DFT results

Task: estimate the HSEsol result for Y incorporated on the Ba sublattice in BaLaTi2O6 (P4/mmm) (1 of 4 replaced).
Answer: near-Fermi-level density of states (DOS, window half-width ≈ 0.4 eV) 0.242 states/eV per atom

Task: estimate the r²SCAN result for Na incorporated on the Pt sublattice in Cu3Au-type TiPt3 (1 of 24 replaced).
Answer: near-Fermi-level density of states (DOS, window half-width ≈ 0.4 eV) 0.751 states/eV per atom

Q: What does HSE give for Pt3RhCu2Al6 (I4mm) (+2% biaxial strain parallel to (001), zero out-of-plane strain)?
A: The near-Fermi-level density of states (DOS, window half-width ≈ 0.4 eV) is 0.277 states/eV per atom, the elastic strain energy is 11.83 meV/atom and the mean in-plane stress σ_∥ (positive = tensile) is 6.569 GPa.

Q: What does GGA-PBEsol give for Ta2WSi2C5 (P3m1)?
A: The near-Fermi-level density of states (DOS, window half-width ≈ 0.4 eV) is 0.386 states/eV per atom.

Task: estimate the EV93 result for a neutral Sr-on-Ti antisite in Sr2TiTaO6 (Fm-3m) (40-atom cell).
Answer: near-Fermi-level density of states (DOS, window half-width ≈ 0.4 eV) 0.129 states/eV per atom

Task: estimate the GGA-PBEsol result for Mg2Pd5Ag3Au2 (Cm) (at 2.5 GPa).
Answer: near-Fermi-level density of states (DOS, window half-width ≈ 0.4 eV) 0.371 states/eV per atom

Task: estimate the GGA-PBEsol result for a neutral vacancy on the Nb sublattice (site 4 of 5) in TaNb14Mo (P4/mmm) (32 atoms per supercell).
Answer: near-Fermi-level density of states (DOS, window half-width ≈ 0.4 eV) 1.218 states/eV per atom

Task: estimate the r2SCAN+SOC result for Mg incorporated on the Ta sublattice in TaCr2 (Fd-3m) (1 of 8 replaced).
Answer: near-Fermi-level density of states (DOS, window half-width ≈ 0.4 eV) 0.714 states/eV per atom

Task: estimate the r²SCAN result for HfTi2N3 (C2/m) ((010)-plane biaxial strain: -1%).
Answer: near-Fermi-level density of states (DOS, window half-width ≈ 0.4 eV) 0.380 states/eV per atom, elastic strain energy 4.418 meV/atom and mean in-plane stress σ_∥ (positive = tensile) -6.803 GPa

Task: estimate the r2SCAN-L result for ZnCo11Al6Si12 (P31m).
Answer: near-Fermi-level density of states (DOS, window half-width ≈ 0.4 eV) 0.250 states/eV per atom

Task: estimate the HSE result for BaPtIn5 (P4/mmm).
Answer: near-Fermi-level density of states (DOS, window half-width ≈ 0.4 eV) 0.310 states/eV per atom

Q: What does HSE give for S incorporated on the C sublattice in Ta2CN (P-6m2) (1 of 8 replaced)?
A: The near-Fermi-level density of states (DOS, window half-width ≈ 0.4 eV) is 0.359 states/eV per atom.

Q: What does WC give for ScCuAl2 (C2/m)?
A: The near-Fermi-level density of states (DOS, window half-width ≈ 0.4 eV) is 0.521 states/eV per atom.

Q: What does GGA-PBEsol give for Cu2Au3Sn (C2/m)?
A: The near-Fermi-level density of states (DOS, window half-width ≈ 0.4 eV) is 0.317 states/eV per atom, the highest zone-center phonon frequency of the computed cell is 166.8 cm^-1 and the enthalpy of mixing ΔH_mix from the C2/m end members Cu5Sn and Au5Sn is -11.56 meV/atom.

Task: estimate the r²SCAN result for Mn2Al3In (Fmmm).
Answer: near-Fermi-level density of states (DOS, window half-width ≈ 0.4 eV) 0.494 states/eV per atom, spin polarization around the Fermi energy -31.56 %, highest zone-center phonon frequency of the computed cell 365.0 cm^-1, max. atomic spin moment m_s 2.602 μB and enthalpy of mixing ΔH_mix from the P4/mmm end members MnAl2 and MnIn2 62.19 meV/atom

Task: estimate the HSE result for LaNi2Al5 (Immm).
Answer: near-Fermi-level density of states (DOS, window half-width ≈ 0.4 eV) 0.272 states/eV per atom

Task: estimate the r²SCAN result for K3WS4 (I-43m).
Answer: near-Fermi-level density of states (DOS, window half-width ≈ 0.4 eV) 0.549 states/eV per atom

Task: estimate the HSE result for neutral Mo on the Se site (site 4 of 4) in WTiMo2Se8 (Imm2) (24 atoms per supercell).
Answer: near-Fermi-level density of states (DOS, window half-width ≈ 0.4 eV) 0.088 states/eV per atom

Q: What does SCAN+rVV10 give for TaNbS4 (P-3m1) ((0001)-plane biaxial strain: +2%)?
A: The near-Fermi-level density of states (DOS, window half-width ≈ 0.4 eV) is 0.682 states/eV per atom.

Q: What does vdW-DF-cx give for Ga incorporated on the Au sublattice in TiRhPtAu (I-4m2) (1 of 8 replaced)?
A: The near-Fermi-level density of states (DOS, window half-width ≈ 0.4 eV) is 0.544 states/eV per atom.

Q: What does r²SCAN give for MnFePt4Ni4 (P2/m) (remark: not the ground state)?
A: The near-Fermi-level density of states (DOS, window half-width ≈ 0.4 eV) is 0.907 states/eV per atom, the spin polarization around the Fermi energy is -46.76 %, the highest zone-center phonon frequency of the computed cell is 316.9 cm^-1, the max. atomic spin moment m_s is 3.673 μB and the enthalpy of mixing ΔH_mix from the R-3m end members FePt2Ni2 and MnPt2Ni2 is -2.415 meV/atom.

Task: estimate the WC result for W2IrPt (Pmm2) (superlattice with a 1 + 1 repeat).
Answer: near-Fermi-level density of states (DOS, window half-width ≈ 0.4 eV) 0.541 states/eV per atom

Task: estimate the DFT-LDA result for HfRh (Pm-3m).
Answer: near-Fermi-level density of states (DOS, window half-width ≈ 0.4 eV) 0.914 states/eV per atom

Task: estimate the r2SCAN+D4+SOC result for La2AlCd (Cmmm).
Answer: near-Fermi-level density of states (DOS, window half-width ≈ 0.4 eV) 0.717 states/eV per atom